Simulation summary

We ran r²SCAN on ErFe2Co3 in P6/mmm and found that its unit cell volume (Z = 1) is 83.70 Å³.
We ran r²SCAN+rVV10 on Li2C5O5·2H2O in C2/c and found that its unit cell volume is 690.5 Å³ and its number of formula units Z is 4.
When Li3CoF6 in Pna21 is calculated with r²SCAN+U, the unit cell volume is 394.8 Å³, the number of formula units Z is 4 and the volume per atom is 9.870 Å³.
When PbSi4CGe4 in R3m is calculated with LDA, the unit cell volume (hexagonal axes) is 606.3 Å³ and the number of atoms in the cell is 30.
We ran r²SCAN on Ca2MgNAs in P4/mmm and found that its unit cell volume (5 atoms) is 96.19 Å³.
When CaYO(BO3) in R32 is calculated with r²SCAN, the unit cell volume (hexagonal axes, Z = 9) is 761.7 Å³.
When Si2N2O in Cmc21 is calculated with r²SCAN, the unit cell volume (Z = 4) is 237.4 Å³.
We ran PBE on Li2AuSn in F-43m and found that its unit cell volume (16 atoms) is 282.1 Å³.
When ZrWGe in Pnma is calculated with r²SCAN, the unit cell volume (Z = 4) is 209.5 Å³.
When Si2CGe in P3m1 is calculated with PBEsol, the unit cell volume is 242.8 Å³ and the number of formula units Z is 4.
We ran r²SCAN on Y2NiZn16 in R3m and found that its unit cell volume (hexagonal axes) is 868.1 Å³ and its number of atoms in the cell is 57.
When Ti6GaSi in Pm-3 is calculated with PET-OMat-S (machine-learned potential), the unit cell volume (Z = 1) is 127.5 Å³.
We ran r²SCAN on Pd10AgAu5In2Sn2 in C2/m and found that its unit cell volume is 1326 Å³ and its number of formula units Z is 4.
We ran r²SCAN+U on Co3Mn7O16 in Pm and found that its unit cell volume is 266.2 Å³ and its number of formula units Z is 1.
When MgHg2Se3 in Cmc2_1 is calculated with r²SCAN+U, the unit cell volume is 681.8 Å³ and the number of formula units Z is 4.
When CrFeAs2 in P-3m1 is calculated with MACE-MPA-0 (machine-learned potential) (remark: doubtful: it relaxed to a cell whose proportions differ from the given one's by over 8%), the unit cell volume (4 atoms) is 60.27 Å³ and the volume per atom is 15.07 Å³.
We ran r²SCAN on Cs2Ni3S4 in Fmmm and found that its unit cell volume is 883.8 Å³ and its number of atoms in the cell is 36.
When Y4ScAlN6 in C2/m is calculated with PET-OMat-S+D3(BJ) (machine-learned potential), the unit cell volume is 311.9 Å³ and the number of formula units Z is 2.
We ran PBEsol on Ag7Cu in C2/m and found that its unit cell volume (16 atoms) is 256.6 Å³.
When MgLa2Te4 in R-3m is calculated with r²SCAN+D3(BJ), the unit cell volume (hexagonal axes, Z = 3) is 745.9 Å³ and the volume per atom is 35.52 Å³.
When wurtzite beryllium telluride is calculated with GFN1-xTB (tight binding), the unit cell volume (4 atoms) is 85.67 Å³.
When Na3Sr4AgTe4F4 in P-42m is calculated with r²SCAN+rVV10, the unit cell volume is 379.7 Å³ and the number of formula units Z is 1.
We ran r²SCAN on alpha-LiErO2 and found that its unit cell volume is 196.0 Å³ and its number of atoms in the cell is 16.
We ran PET-OMat-S (machine-learned potential) on CsRhS2 in Immm and found that its unit cell volume is 479.8 Å³, its number of formula units Z is 4 and its volume per atom is 29.99 Å³.
We ran PET-OMat-S (machine-learned potential) on TaNb2Si2 in P4/mbm and found that its unit cell volume is 160.1 Å³ and its number of formula units Z is 2.
When Mg2BeZn2Te5 in I-4m2 is calculated with optB86b-vdW, the unit cell volume is 586.1 Å³ and the number of formula units Z is 2.
We ran PBEsol on CdIn2GeP4 in I-42m and found that its unit cell volume is 379.3 Å³ and its number of atoms in the cell is 16.
When CaMgCu2As2 in P-3m1 is calculated with r²SCAN, the unit cell volume is 108.5 Å³ and the number of atoms in the cell is 6.
We ran r²SCAN on Fe4NiRh in C2/m and found that its unit cell volume (12 atoms) is 147.1 Å³ and its volume per atom is 12.26 Å³.
When Ni3Cu3Sn2 in Pm is calculated with r²SCAN, the unit cell volume is 105.3 Å³ and the number of atoms in the cell is 8.
When TlYTe2 in R3m is calculated with BLYP, the unit cell volume (hexagonal axes, 12 atoms) is 462.0 Å³ and the volume per atom is 38.50 Å³.
We ran MS0 on HfAu2Zn in Fm-3m and found that its unit cell volume (16 atoms) is 272.0 Å³.